Calculated properties

compound, space group, theory, result
C2H6FeO6, P21/c, r²SCAN+U+rVV10, mean Bader charge (Fe) 1.55 e; mean Bader charge (H) 0.46 e; mean Bader charge (C) 1.69 e; mean Bader charge (O) -1.28 e
TiIr6Zn5, Cmmm, r2SCAN, mean Bader charge (Ti) 1.65 e; mean Bader charge (Ir) -0.77 e; mean Bader charge (Zn) 0.59 e
TiAt2Br, Amm2, r²SCAN+rVV10, mean Bader charge (Ti) 1.50 e; mean Bader charge (At) -0.45 e; mean Bader charge (Br) -0.60 e
Ca2La2Zn3, R-3m, r2SCAN, mean Bader charge (Ca) 1.19 e; mean Bader charge (La) 1.09 e; mean Bader charge (Zn) -1.52 e